Computed values

[r²SCAN+U] MnV5O12 in C2: Pugh's ductility index (B/G) = 1.93, longitudinal sound velocity vL = 5.67 km/s, shear wave velocity = 3.14 km/s, average speed of sound = 3.50 km/s, characteristic Debye temperature Θ = 435 K, κph,min = 1.2 W/m·K
[r²SCAN+rVV10] Ga4HCl6 in Pmn21: Pugh's ductility index (B/G) = 2.12, longitudinal sound velocity vL = 2.94 km/s, shear wave velocity = 1.58 km/s, average speed of sound = 1.77 km/s, characteristic Debye temperature Θ = 183 K, κph,min = 0.41 W/m·K
[r2SCAN] GaCoPt2 in I4/mmm (remark: metallic, and in good metals electrons carry most of the heat): Pugh's ductility index (B/G) = 2.62, longitudinal sound velocity vL = 4.56 km/s, shear wave velocity = 2.30 km/s, average speed of sound = 2.57 km/s, characteristic Debye temperature Θ = 318 K, κph,min = 0.88 W/m·K
[r2SCAN] Cr2GeN in R-3m (remark: metallic, and in good metals electrons carry most of the heat): Pugh's ductility index (B/G) = 1.83, longitudinal sound velocity vL = 5.96 km/s, shear wave velocity = 3.35 km/s, average speed of sound = 3.73 km/s, characteristic Debye temperature Θ = 486 K, κph,min = 1.3 W/m·K
[r2SCAN] MoV2B4 in Immm (remark: metallic, and in good metals electrons carry most of the heat): Pugh's ductility index (B/G) = 1.30, longitudinal sound velocity vL = 9.76 km/s, shear wave velocity = 6.01 km/s, average speed of sound = 6.63 km/s, characteristic Debye temperature Θ = 955 K, κph,min = 2.8 W/m·K
[r2SCAN] Ga2Mg2Y in I4/mmm (remark: metallic, and in good metals electrons carry most of the heat): Pugh's ductility index (B/G) = 1.38, longitudinal sound velocity vL = 5.35 km/s, shear wave velocity = 3.25 km/s, average speed of sound = 3.59 km/s, characteristic Debye temperature Θ = 387 K, κph,min = 0.86 W/m·K
[r2SCAN] GaZn2Zr3 in Cmmm (remark: metallic, and in good metals electrons carry most of the heat): Pugh's ductility index (B/G) = 3.61, longitudinal sound velocity vL = 4.63 km/s, shear wave velocity = 2.08 km/s, average speed of sound = 2.35 km/s, characteristic Debye temperature Θ = 265 K, κph,min = 0.70 W/m·K
[r2SCAN] Zn2Mg6Ba in P4/mmm (remark: metallic, and in good metals electrons carry most of the heat): Pugh's ductility index (B/G) = 1.95, longitudinal sound velocity vL = 4.47 km/s, shear wave velocity = 2.46 km/s, average speed of sound = 2.75 km/s, characteristic Debye temperature Θ = 282 K, κph,min = 0.62 W/m·K
[r2SCAN] Zn13Eu in Fm-3c (remark: metallic, and in good metals electrons carry most of the heat): Pugh's ductility index (B/G) = 1.52, longitudinal sound velocity vL = 4.65 km/s, shear wave velocity = 2.75 km/s, average speed of sound = 3.05 km/s, characteristic Debye temperature Θ = 363 K, κph,min = 0.90 W/m·K
[r2SCAN] AuSrTeO6 in C2: Pugh's ductility index (B/G) = 2.29, longitudinal sound velocity vL = 4.82 km/s, shear wave velocity = 2.53 km/s, average speed of sound = 2.83 km/s, characteristic Debye temperature Θ = 344 K, κph,min = 0.92 W/m·K
[r2SCAN] Al2NiMn in P4/mmm (remark: metallic, and in good metals electrons carry most of the heat): Pugh's ductility index (B/G) = 1.89, longitudinal sound velocity vL = 6.27 km/s, shear wave velocity = 3.49 km/s, average speed of sound = 3.89 km/s, characteristic Debye temperature Θ = 496 K, κph,min = 1.4 W/m·K
[r2SCAN] GaZn2RuBa in P4/mmm (remark: metallic, and in good metals electrons carry most of the heat): Pugh's ductility index (B/G) = 2.26, longitudinal sound velocity vL = 4.30 km/s, shear wave velocity = 2.27 km/s, average speed of sound = 2.54 km/s, characteristic Debye temperature Θ = 265 K, κph,min = 0.61 W/m·K